Calculated properties

r2SCAN meta-GGA predicts that cubic silver(I) oxide has a unit cell volume (Z = 2) of 107.6 Å³ and a volume per atom of 17.94 Å³.
SevenNet-0 (machine-learned potential) gives LaMnCo2 [R-3m] a unit cell volume (hexagonal axes) of 211.4 Å³ and a number of atoms in the cell of 12.
r2SCAN meta-GGA predicts that WMo2 [Cmmm] has a unit cell volume (12 atoms) of 188.7 Å³ and a volume per atom of 15.73 Å³.
r2SCAN meta-GGA predicts that NaCl-type thulium monosulfide has a unit cell volume (8 atoms) of 158.1 Å³.
r²SCAN+rVV10 predicts that Cu3BSe4 [I-42m] has a unit cell volume of 292.8 Å³ and a number of formula units Z of 2.
AM05 predicts that Sr2TeSe5 [Cmm2] has a unit cell volume of 421.1 Å³ and a number of atoms in the cell of 16.
DFT-LDA gives Li3Zn [Fm-3m] a unit cell volume (Z = 4) of 234.3 Å³.
r2SCAN meta-GGA gives Sr2Zn2SnSi [P-6m2] a unit cell volume of 156.7 Å³ and a number of atoms in the cell of 6.
HSE06+D3 gives CISb [Pmmn] a unit cell volume of 254.7 Å³ and a number of atoms in the cell of 6.
PET-OMat-S (machine-learned potential) gives BaIr2B2 [I4/mmm] a unit cell volume (10 atoms) of 182.8 Å³.
r2SCAN meta-GGA gives Ca3GaO [Pm-3m] a unit cell volume (5 atoms) of 109.5 Å³ and a volume per atom of 21.90 Å³.
DFT (PBE) predicts that Al2SbAs [P-4m2] has a unit cell volume of 107.1 Å³ and a number of formula units Z of 1.